formula  space group  system  theory  result  expt.
LiMnUSe4  Imma  -  r2SCAN+rVV10  E_hull 48 meV per atom; E_coh per atom 4.35 eV atom⁻¹; DOS at the Fermi level 0.29 per eV per atom; unenhanced Sommerfeld coefficient γ 4.76 mJ/(mol K²); density 5.98 g/cm3; ΔH_f (incl. SOC) -1.231 eV atom⁻¹  -
Co2AuSn  P4/mmm  -2% (100) biaxial strain  PBEsol+DMFT  electronic specific heat coefficient C_el/T 32.140 mJ/(mol K²)  -
ScCoSiC  Pmc2_1  -  PBEsol+DMFT  electronic specific heat coefficient C_el/T 6.972 mJ/(mol K²)  -
Mg2ScO3  Immm  -  r2SCAN, harmonic  first phonon band gap edge ratio from r2SCAN (upper/lower, 1 when there is no gap) 1; zero-point energy (r2SCAN) 66.7 meV per atom; vib. entropy (298 K, r2SCAN) 94.2 J/(mol K)  -
AuCu2GaS4  I-42m  +2% biaxial strain in the (001) plane  PBEsol+DMFT  electronic specific heat coefficient C_el/T 13.592 mJ/(mol K²)  -
Ca2AuBi  Fm-3m  -  r²SCAN  lowest Γ-point phonon frequency excluding acoustic modes (imaginary reported as negative) 32.86 1/cm; average linear thermal expansion coefficient at 300 K 25.48 ×10⁻⁶ K⁻¹; Grüneisen parameter at 300 K 2.364; C_p at 300 K 102.60 J/(mol K); entropy at 298.15 K 197.08 J/(mol K)  -
ReBe22  Fd-3m  -  r²SCAN  C_v(50 K) 9 J/(mol K); C_v(100 K) 64 J/(mol K); C_v(200 K) 239 J/(mol K); C_v(298 K) 363 J/(mol K); C_v(600 K) 506 J/(mol K); C_v(1000 K) 547 J/(mol K)  -
BaLa2Mg  P4mm  -  r²SCAN  E_hull 79 meV per atom; E_coh per atom 2.89 eV atom⁻¹; DOS at the Fermi level 0.89 per eV per atom; unenhanced Sommerfeld coefficient γ 8.44 mJ/(mol K²); density 4.53 g/cm3  -
SrSc(PO4)2  C2/m  -  r²SCAN  E_hull 118 meV per atom; E_coh per atom 5.79 eV atom⁻¹; DOS at the Fermi level 0.29 per eV per atom; unenhanced Sommerfeld coefficient γ 8.2 mJ/(mol K²); density 3.22 g/cm3  -
Ti5Mo4Al  P4/mmm  -  PBEsol+DMFT  electronic specific heat coefficient C_el/T 37.94 mJ/(mol K²)  -
BaCaPtSi3  Fmmm  -  r²SCAN  E_hull 62 meV per atom; E_coh per atom 4.71 eV atom⁻¹; DOS at the Fermi level 0.44 per eV per atom; unenhanced Sommerfeld coefficient γ 6.24 mJ/(mol K²); density 5.41 g/cm3; ΔH_f (incl. SOC) -0.739 eV atom⁻¹  -
Ra3YbNb2O9  P-3m1  -  r²SCAN  E_hull 0.0 meV per atom; E_coh per atom 6.18 eV atom⁻¹; DOS at the Fermi level 0.39 per eV per atom; unenhanced Sommerfeld coefficient γ 13.8 mJ/(mol K²); density 8.63 g/cm3; ΔH_f (incl. SOC) -3.192 eV atom⁻¹  -
Ba2Mg3GaSn4  P-4m2  -  r²SCAN  E_hull 41 meV per atom; E_coh per atom 3.02 eV atom⁻¹; DOS at the Fermi level 0.25 per eV per atom; unenhanced Sommerfeld coefficient γ 5.8 mJ/(mol K²); density 5.14 g/cm3; ΔH_f (incl. SOC) -0.511 eV atom⁻¹  -
Tl3Sc3PaS8  R-3m  -  r2SCAN+rVV10  vibrational entropy at 50 K 96 J/(mol K); vibrational entropy at 100 K 214 J/(mol K); vibrational entropy at 200 K 408 J/(mol K); vibrational entropy at 298 K 542 J/(mol K); vibrational entropy at 600 K 794 J/(mol K); vibrational entropy at 1000 K 982 J/(mol K)  -
AgPu2F8  P-1  -  r2SCAN+U  E_hull 13 meV per atom; DOS at the Fermi level 0.88 per eV per atom; unenhanced Sommerfeld coefficient γ 22.8 mJ/(mol K²); density 8.59 g/cm3; N(E_F) with SOC 0.91 per eV per atom  -
Ti2Mo5  I4/mmm  -  PBEsol+DMFT  electronic specific heat coefficient C_el/T 14.560 mJ/(mol K²)  -
palladium disulfide (PdS2)  C2/m  -  r2SCAN+rVV10  vibrational entropy at 50 K 9.3 J/(mol K); vibrational entropy at 100 K 26.7 J/(mol K); vibrational entropy at 200 K 59.7 J/(mol K); vibrational entropy at 298 K 84.9 J/(mol K); vibrational entropy at 600 K 133.8 J/(mol K); vibrational entropy at 1000 K 171.3 J/(mol K)  PdS2 (Pbca): standard entropy = 19 cal/(mol K) (298 K)
Ni4Zn8In  I4/mmm  -  r²SCAN  E_hull 63 meV per atom; E_coh per atom 2.67 eV atom⁻¹; DOS at the Fermi level 0.42 per eV per atom; unenhanced Sommerfeld coefficient γ 12.7 mJ/(mol K²); density 8.22 g/cm3  -
Mg3CoAl3Si2  P-62m  -  r²SCAN  E_hull 119 meV per atom; E_coh per atom 3.48 eV atom⁻¹; DOS at the Fermi level 0.23 per eV per atom; unenhanced Sommerfeld coefficient γ 4.77 mJ/(mol K²); density 3.05 g/cm3  -
WFeRuZn  F-43m  -  r²SCAN  E_hull 150 meV per atom; E_coh per atom 5.06 eV atom⁻¹; DOS at the Fermi level 0.56 per eV per atom; unenhanced Sommerfeld coefficient γ 5.28 mJ/(mol K²); density 12.45 g/cm3; ΔH_f (incl. SOC) 0.051 eV atom⁻¹  -
Nb2P3  P-6m2  -  PBEsol+DMFT  electronic specific heat coefficient C_el/T 10.185 mJ/(mol K²)  -
Ni7Al2  P-3m1  -  PBEsol+DMFT  electronic specific heat coefficient C_el/T 26.568 mJ/(mol K²)  -
PtNiAl2  Fm-3m  -  PBEsol+DMFT  electronic specific heat coefficient C_el/T 3.832 mJ/(mol K²)  -
Hf4VN4  I4/m  (100) surface, 10.3 Å film  PBEsol+DMFT  electronic specific heat coefficient C_el/T 22.554 mJ/(mol K²)  -